Calculated properties

Calculations on MgPdAu in P63/mmc with r²SCAN yield an ε_1 at 633 nm of -8.4 and an absorptive part ε_2 of the complex permittivity for 633 nm light of 12.
With MACE-MPA-0 (machine-learned potential), we obtain for Lu2Ge2O7 in C2/m a bulk modulus of 142 GPa.
With r2SCAN+rVV10, we obtain for Ga4GeAs2Te in I-42m a net spin moment of 0.00 μB per atom.
With r²SCAN, we obtain for CoPt2S4 in Imma a formation energy of -0.42 eV atom⁻¹.
With TPSS, we obtain for Cu2HgPbS3Se in Cm a N(E) within ~0.2 eV of E_F of 0.270 states/eV per atom.
Calculations on ScTi2Al in Cmcm with r²SCAN yield a θ_CW of -231 K, a total magnon bandwidth W_mag of 280 meV, a maximum magnon velocity v_max of 85 km/s and a lowest magnon velocity of 36 km/s.
Calculations on BaFe2C2 in I4/mmm with HSE yield a c33 of 185.8 GPa, a c44 of 31.28 GPa, a ν_VRH of 0.252, a polycrystalline longitudinal sound velocity of 6.015 km/s, a transverse acoustic velocity v_T in polycrystalline form of 3.465 km/s and a Debye temperature derived from elastic moduli of 479.4 K.
With PET-OMat-S (machine-learned potential), we obtain for Mg4RuZn3 in P4/mmm a bulk modulus of 58 GPa.
With HSE, we obtain for MoTeSe in Cm a calculated direct gap E_g^dir of 1.56 eV.
With r2SCAN shifted to the HSE06 gap, we obtain for alpha-NaAlO2 in R-3m a static refractive index n(0) of 1.64, a high-frequency relative permittivity of 2.69, a RI at 589 nm of 1.65, an optical birefringence (λ → ∞) of 0.016, a 589 nm birefringence of 0.016 and an Abbe value of 74. Experiment gives NaAlO2 (Pna21) a refractive index of 1.566 (at 589 nm).
Calculations on LuCdF5 in C2/c with PBE0 yield a cell volume per atom of 16.9 Å³ per atom.
Calculations on Tl2SnS3 in C2/m with r2SCAN+rVV10 (remark: without LO-TO splitting) yield a maximum zone-center phonon frequency (no LO-TO splitting) of 371 1/cm.
With r²SCAN, we obtain for Mg6Ag2In in Immm a formation energy of -0.11 eV atom⁻¹.
Calculations on CaCoTeO5 in C2/c with r2SCAN+U yield a formation energy of -1.87 eV atom⁻¹.
With r²SCAN, we obtain for Cd2SnO4 in Pbam an occupation n_4d per Cd atom of 9.9, a cadmium 4d band centre (filled states only, valence band top at zero) of -6.41 eV, an occupation n_5s per Sn atom of 0.7, a tin 5s band centre (filled states only, valence band top at zero) of -6.04 eV, an occupation n_5p per Sn atom of 0.9 and a tin 5p band centre (filled states only, valence band top at zero) of -3.44 eV.
With HSE, we obtain for F on O's site next to F on O's site in wurtzite BeO in P63mc (remark: F_O–F_O(-4) may not be converged; the host may rearrange around F_O–F_O(-4); some electrons of F_O(-3) may be the host's own) a binding energy for F_O³⁻ + F_O¹⁻ ⇌ (F_O–F_O)⁴⁻ (positive = bound) of 1.22 eV.
With r²SCAN, we obtain for La2Co4GeSi3 in P4mm a mean Bader atomic volume of lanthanum of 20.3 Å^3, a mean Bader atomic volume of cobalt of 14.0 Å^3, a mean Bader atomic volume of germanium of 18.5 Å^3 and a mean Bader atomic volume of silicon of 16.5 Å^3.
Calculations on Y2CuAuGe2 in P3m1 with r²SCAN yield a C_abs/V of a small sphere in water (400–700 nm) of 14 μm²/μm³ and a C_abs/V of a small sphere in water (700–1350 nm) of 1.7 μm²/μm³.
With r2SCAN+rVV10 with HSE06 band edges, we obtain for niobium incorporated on the molybdenum sublattice (NbMo) in ordered W0.5Mo0.5Se2 in P-6m2 (growth conditions giving the lowest defect formation energy) an E_f(q = 0, E_F = E_VBM) of 0.29 eV and an E_f(q = -1, E_F = E_VBM) of 0.38 eV.
With HSE, we obtain for C on Al's site next to a vacancy of O in α-Al2O3 in R-3c (remark: C_Al–v_O(-2) can rearrange into a lower defect; C_Al–v_O(-4) can rearrange into a lower defect; C_Al–v_O(-4) may not be converged; C_Al–v_O can rearrange into a lower defect; the host may rearrange around C_Al–v_O(-4)) an ε(2−/4−) − E_v of 6.92 eV and an E_c − ε(2−/4−) of 1.19 eV.
With Boltzmann equation in the hybrid HSE06, we obtain for CuSiON in Cmce a relative coherence contribution to the lattice thermal conductivity at 300 K (BTE, HSE06) of 1.42 %, a ratio of κ_L along the most conductive direction to that along the least conductive at 300 K (Boltzmann transport, HSE06) of 1.54, a lattice thermal conductivity along the least conductive direction at 300 K (BTE, HSE06) of 25.02 W/(m·K), an average phonon broadening relative to mode frequency at 300 K from the BTE with the HSE06 hybrid functional of 0.72 % and a Tr(κ_ph)/3 at 300 K at the HSE06 level of 33.4 W/(m·K).
With LDA, we obtain for a neutral Ag vacancy (site 4 of 4) in Ag9Ga2Sn in P4/mmm (24-atom cell) (remark: doubtful) a N(E) within ~0.4 eV of E_F of 0.359 states/eV per atom.
With r²SCAN, we obtain for HfMo3 in Immm a R at λ = 450 nm of 57 %, a R at λ = 550 nm of 60 %, a R at λ = 633 nm of 64 % and a R at λ = 650 nm of 64 %.
Calculations on tantalum incorporated on the germanium site (TaGe) in GeO2 glass with HSE (remark: this method missed its lab check; a learned potential made the glass; only 2 of 6 sites gave a value) yield a standard deviation of the site distribution of vertical levels for the 0 to +1 transition, referenced to the valence band top of 0.40 eV and a standard deviation of the site distribution of vertical levels for the -1 to 0 transition, referenced to the valence band top of 0.10 eV.
Calculations on Sr2IrAuC in P4/mmm with r²SCAN yield a bare conduction-electron plasma energy E_p of 4.43 eV, a minimum Drude plasma frequency over polarization directions of 2.30 eV, a lowest plasmon excitation energy of 12.85 eV, a solar energy absorption of an opaque layer of 51 %, a T_vis of a 10 nm film of 37 % and a width of the hyperbolic region of 0.58 eV.
Calculations on Ag2Ni2SbO6 in C2/m with r2SCAN+U yield a DOS at E_F with SOC of 0.31 per eV per atom.
With r²SCAN, we obtain for Na3Bi2InS6 in C2/m an electron DOS mass m_de of 0.95 m_0, a N_c at 300 K of 2.3e+19 per cm³, an energy separation to the next conduction band of 0.72 eV, an effective hole mass of 0.87 m_0, a hole DOS mass m_dh of 1.6 m_0 and a hole effective density of states (Nv) at 300 K of 5.1e+19 per cm³.
Calculations on FeAu2InO6 in C2/c with r2SCAN+SOC yield an anisotropy constant K of 0.26 MJ/m³ and a MAE of 0.20 meV per magnetic atom.
With r2SCAN+rVV10 with HSE06 band edges, we obtain for S on As's site in anorpiment (As2S3) in P-1 (site 2i at 0.19 0.83 0.16) a zero-phonon line for electron capture in charge state 0 of 1.46 eV, a relaxation energy for electron capture in charge state 0 of 0.69 eV, a mean energy of the phonons coupled to electron capture by a center of charge 0 of 21 meV, a classical energy barrier to non-radiative electron capture by the defect in charge state 0 of 0.21 eV, an emission maximum assuming radiative electron capture by a center of charge 0 of 0.77 eV and a PL band width W(300 K) for electron capture by the 0 state of 0.46 eV.
With r2SCAN+U+rVV10 shifted to the HSE06 gap, we obtain for Mn5VO12 in C2/m a calculated E_onset − E_g of 0.18 eV, an E_onset (direct absorption, α = 10/μm) of 3.81 eV, a direct absorption coefficient at 589 nm of 0.00 per μm and a maximum theoretical PV efficiency for a 0.5-micrometer-thick absorber (direct absorption only) of 8.2 %.
With r²SCAN, we obtain for Li6OsN4 in P42/nmc an effective hole mass parallel to the ab plane of 6.5 m_0 and a hole effective mass along the c axis of 10 m_0.
With GGA-PBEsol, we obtain for Mo substituting for V in Ti4VN4 in I4/m (1 in 4) a ΔE_sub of 0.73 eV.